Calculations on AgPdIrO₄ (Imma) with r2SCAN yield a ΔEf of -0.54 eV per atom. With r2SCAN, we obtain for Mg2Zr2Zn (I4/mmm) a reflectance at a wavelength of 450 nm of 52 %, a reflectance at a wavelength of 550 nm of 54 %, a reflectance at a wavelength of 633 nm of 56 % and a reflectance at a wavelength of 650 nm of 57 %. Calculations on Y₃Rh₂Si₃ (Cmcm) with r2SCAN yield a reflectance at a wavelength of 450 nm of 41 %, a reflectance at a wavelength of 550 nm of 44 %, a reflectance at a wavelength of 633 nm of 45 % and a reflectance at a wavelength of 650 nm of 45 %. With r2SCAN, we obtain for La₂ZnNiO₆ (R3̄) a band gap Eg neglecting spin-orbit coupling (r2SCAN) of 1.26 eV.